r2SCAN gives rhombohedral Sc-Co-Ru-Ga compound Sc$_4$CoRu$_2$Ga (R$\bar{3}$m) a total spin moment per formula unit of 0.00 μB. r2SCAN+rVV10 predicts that rhombohedral HgIn$_4$As$_4$Se (R3m) has a total spin moment per formula unit of 0.00 μB. r2SCAN gives orthorhombic ZnSiN$_2$ (Pmc2$_1$) a total spin moment per formula unit of 0.00 μB. HSE06 gives cubic AgZnAs (silver zinc arsenide) (F$\bar{4}$3m) a total spin moment per formula unit of 0.00 μB. r2SCAN gives WC-type ZrS (P$\bar{6}$m2) a total spin moment per formula unit of 0.00 μB. revPBE+D3 gives calcite-type CoCO$_3$ (remark: D3 may have made this false; in its own antiferromagnetic order) a total spin moment per formula unit of 0.00 μB. r2SCAN0 predicts that rhombohedral SrCaZr$_7$O$_{16}$ (strontium calcium zirconium oxide) (R3) has a total spin moment per formula unit of 0.00 μB. r2SCAN predicts that Rb2Fe2US4 (C2/m) has a total spin moment per formula unit of 4.00 μB. HSE06 gives triclinic ZnTaO$_3$ (zinc tantalum oxide) (P$\bar{1}$) a total spin moment per formula unit of 0.00 μB. LDA predicts that orthorhombic Pt-Rh-Au compound Pt$_2$Rh$_3$Au$_4$ (Fmm2) (remark: another spin order may be lower) has a total spin moment per formula unit of 1.63 μB. r2SCAN predicts that Sr3RhO5 (Pnnm) (remark: the magnetic order is undecided) has a total spin moment per formula unit of 1.00 μB. r2SCAN+rVV10 gives Ti2Os (I4/mmm) a total spin moment per formula unit of 0.00 μB. r2SCAN predicts that tetragonal Ti$_2$GaSb$_3$ (titanium gallium antimonide) (P$\bar{4}$m2) has a total spin moment per formula unit of 0.00 μB. r2SCAN gives Sr$_2$ZnGe$_2$O$_7$ melilite a total spin moment per formula unit of 0.00 μB. r2SCAN+U predicts that monoclinic Ag$_2$Mn$_3$O$_8$ (silver manganese oxide) (C2) has a total spin moment per formula unit of 7.00 μB. PBE+U gives orthorhombic Co$_2$S$_2$O$_9$ (Fdd2) a total spin moment per formula unit of 0.00 μB. r2SCAN predicts that rhombohedral Na$_6$AgF$_{12}$ (sodium silver fluoride) (R$\bar{3}$) has a total spin moment per formula unit of 4.97 μB. r2SCAN+rVV10 predicts that CuBC4N4 (P-43m) has a total spin moment per formula unit of 0.00 μB. r2SCAN gives Pd5Ga2Ge (Pbam) a total spin moment per formula unit of 0.00 μB. r2SCAN gives hexagonal Th-Cd compound ThCd$_2$ (P6/mmm) a total spin moment per formula unit of 0.00 μB. PBEsol gives hexagonal Hf$_3$ZrN$_4$ (hafnium zirconium nitride) (P6$_3$/mmc) a total spin moment per formula unit of 0.00 μB. r2SCAN+U gives trigonal CsScMo$_2$O$_8$ (cesium scandium molybdenum oxide) (P$\bar{3}$m1) a total spin moment per formula unit of 0.00 μB. r2SCAN predicts that orthorhombic VSi$_2$ (vanadium silicide) (Ccce) has a total spin moment per formula unit of 0.00 μB. r2SCAN predicts that post-perovskite CaIrO$_3$ (remark: the magnetic order is undecided) has a total spin moment per formula unit of 1.0 μB.